Calculated properties

With r2SCAN+U, we obtain for Sr2Cu2CoO7 (space group P1, triclinic) a ⟨V_Bader⟩(Sr) of 15.4 Å3, a ⟨V_Bader⟩(Cu) of 9.3 Å3, a ⟨V_Bader⟩(Co) of 9.9 Å3 and a ⟨V_Bader⟩(O) of 13.2 Å3.

Calculations on Li3AsSe4 (space group Pmn2_1, orthorhombic) with r2SCAN meta-GGA yield a ⟨V_Bader⟩(Li) of 3.9 Å3, a ⟨V_Bader⟩(As) of 17.9 Å3 and a ⟨V_Bader⟩(Se) of 40.8 Å3.

With r2SCAN+rVV10, we obtain for Cs2SnSe4 (space group C2/m) a ⟨V_Bader⟩(Cs) of 39.9 Å3, a ⟨V_Bader⟩(Sn) of 21.5 Å3 and a ⟨V_Bader⟩(Se) of 39.7 Å3.

Calculations on FeSc7Br12 (space group R-3, rhombohedral) with r2SCAN+rVV10 yield a ⟨V_Bader⟩(Fe) of 27.2 Å3, a ⟨V_Bader⟩(Sc) of 11.6 Å3 and a ⟨V_Bader⟩(Br) of 34.5 Å3.

With r2SCAN+rVV10, we obtain for Sr4YSe5 (space group I4/m, tetragonal) a ⟨V_Bader⟩(Sr) of 19.1 Å3, a ⟨V_Bader⟩(Y) of 16.9 Å3 and a ⟨V_Bader⟩(Se) of 38.4 Å3.

With r2SCAN meta-GGA, we obtain for TlYTe2O8 (space group C2/c, monoclinic) a ⟨V_Bader⟩(Tl) of 24.9 Å3, a ⟨V_Bader⟩(Y) of 12.4 Å3, a ⟨V_Bader⟩(Te) of 8.8 Å3 and a ⟨V_Bader⟩(O) of 13.1 Å3.

With r2SCAN meta-GGA, we obtain for Li2Pd3P (space group R-3m) a ⟨V_Bader⟩(Li) of 3.8 Å3, a ⟨V_Bader⟩(Pd) of 22.2 Å3 and a ⟨V_Bader⟩(P) of 16.7 Å3.

Calculations on CaPd3Sn2 (space group C2/m, monoclinic) with r2SCAN meta-GGA yield a ⟨V_Bader⟩(Ca) of 14.4 Å3, a ⟨V_Bader⟩(Pd) of 21.4 Å3 and a ⟨V_Bader⟩(Sn) of 22.2 Å3.

With r2SCAN meta-GGA, we obtain for Ta2Ni3Ir3 (space group Pmmm, orthorhombic) a ⟨V_Bader⟩(Ta) of 11.8 Å3, a ⟨V_Bader⟩(Ni) of 11.1 Å3 and a ⟨V_Bader⟩(Ir) of 17.2 Å3.

Calculations on Zr6SnTe (space group Pm-3, cubic) with r2SCAN meta-GGA yield a ⟨V_Bader⟩(Zr) of 19.5 Å3, a ⟨V_Bader⟩(Sn) of 29.7 Å3 and a ⟨V_Bader⟩(Te) of 30.3 Å3.

With r2SCAN meta-GGA, we obtain for Cu4SnP10 (space group R3m, rhombohedral) a ⟨V_Bader⟩(Cu) of 15.2 Å3, a ⟨V_Bader⟩(Sn) of 23.5 Å3 and a ⟨V_Bader⟩(P) of 18.7 Å3.

Calculations on TlLaIn2Cl6 (space group R3, rhombohedral) with r2SCAN+rVV10 yield a ⟨V_Bader⟩(Tl) of 31.9 Å3, a ⟨V_Bader⟩(La) of 21.7 Å3, a ⟨V_Bader⟩(In) of 31.8 Å3 and a ⟨V_Bader⟩(Cl) of 32.3 Å3.